half-Heusler ScNiBi (F-43m)
functional: r²SCAN+rVV10
unit cell volume: 236.5 Å³
number of formula units Z: 4
volume per atom: 19.71 Å³

Hg$_5$S$_3$Te$_2$ (Imm2, orthorhombic)
functional: PET-OMat-S (machine-learned potential)
unit cell volume: 612.7 Å³
number of formula units Z: 2
volume per atom: 30.64 Å³

As$_3$Ca$_3$In (Pnma, orthorhombic)
functional: DFT (r2SCAN)
unit cell volume: 726.3 Å³
number of atoms in the cell: 28

HgTaO3 (Pm-3m)
functional: SCAN
unit cell volume: 63.87 Å³
number of atoms in the cell: 5

ordered InP$_{0.25}$As$_{0.5}$Sb$_{0.25}$ (Cm, monoclinic)
functional: PET-MAD-S 1.6+D3(BJ) (machine-learned potential)
unit cell volume (16 atoms): 460.4 Å³
volume per atom: 28.77 Å³

Hg$_2$Se$_3$Zn (Cm, monoclinic)
functional: r²SCAN+D3(BJ)
unit cell volume (12 atoms): 320.6 Å³

beta-cupric pyrophosphate
functional: CHGNet 0.3.0 (machine-learned potential)
remark: not the ground state
unit cell volume: 253.2 Å³
number of atoms in the cell: 22

AgCuGeHgSe$_4$ (Ama2, orthorhombic)
functional: DFT (r2SCAN)
unit cell volume (32 atoms): 804.7 Å³
volume per atom: 25.15 Å³

AlGaSSe$_2$ (Cm, monoclinic)
functional: PET-MAD-S 1.6+D3(BJ) (machine-learned potential)
unit cell volume: 219.3 Å³
number of atoms in the cell: 10

N$_8$Si$_3$Zr$_3$ (R3, rhombohedral)
functional: PET-OMat-S+D3(BJ) (machine-learned potential)
unit cell volume (hexagonal axes): 491.9 Å³
number of formula units Z: 3

AlCuGaZr (Pmmm, orthorhombic)
functional: DFT (r2SCAN)
unit cell volume (4 atoms): 64.28 Å³

AlCr$_5$ (Cmmm, orthorhombic)
functional: DFT-PBEsol
remark: doubtful
unit cell volume: 142.7 Å³
number of formula units Z: 2